Calculated properties

Task: estimate the r2SCAN result for CaMgSi2P4 (I-4).
Answer: me* 0.63 m_e

Q: What does PBEsol give for Zn4HgSeTe4 (P1) (+2.4% biaxial strain in the (001) plane)?
A: The me* is 0.05 m_e.

Task: estimate the r2SCAN+U result for MnNbO4 (Pm).
Answer: me* 2.50 m_e

Task: estimate the r2SCAN+rVV10 result for C14H10BrNS (P-1).
Answer: me* 3.20 m_e

Q: What does rVV10 give for a sheet of PdP2S6 (C2) (2 layers) (remark: doubtful)?
A: The me* is 0.62 m_e.

Q: What does mBJ give for CsZnAs3O6 (R3)?
A: The me* is 0.96 m_e.

Q: What does HSE06 give for BeCu2SiTe4 (I-42m)?
A: The me* is 0.26 m_e.

Task: estimate the PBEsol result for MgHfSe3 (R-3).
Answer: me* 0.78 m_e